First-principles data

Calculations on Hf₃S₃Te₂Se in No. 12 with PBE+D3(BJ) yield a unit cell volume of 875.0 Å³ and a number of atoms in the cell of 36.
Calculations on cubic NaTaO₃ in No. 221 with DFT (PBEsol) yield a unit cell volume of 61.60 Å³ and a number of atoms in the cell of 5.
Calculations on GaAsO₄ in No. 65 with r2SCAN meta-GGA yield a unit cell volume of 114.4 Å³ and a number of atoms in the cell of 12.
Calculations on Sc₄S₂TeSeH₄ in No. 12 with DFT (PBEsol) yield a unit cell volume (Z = 2) of 322.9 Å³.
Calculations on MnFeS2 in Pccm with r2SCAN meta-GGA yield a unit cell volume of 164.3 Å³ and a number of atoms in the cell of 8.
Calculations on LiAuAl₂S₄ in No. 82 with PET-MAD-S 1.6 (machine-learned potential) yield a unit cell volume (Z = 2) of 325.7 Å³ and a volume per atom of 20.36 Å³.
Calculations on InB₄N₃P₂ in No. 8 with HSE06 hybrid DFT yield a unit cell volume of 196.5 Å³, a number of atoms in the cell of 20 and a volume per atom of 9.825 Å³.
Calculations on HfTa₂Pd₉ in No. 139 with r2SCAN meta-GGA yield a unit cell volume of 369.8 Å³ and a number of atoms in the cell of 24.